At the PET-MAD-S 1.6+D3(BJ) (machine-learned potential) level, tetragonal Cs2HI (P4/mbm) shows a unit cell volume of 332.2 Å³, a number of formula units Z of 2 and a volume per atom of 41.52 Å³. At the r²SCAN level, trigonal yttrium fluoride (YF3) (P-3c1) shows a unit cell volume of 275.5 Å³, a number of formula units Z of 6 and a volume per atom of 11.48 Å³.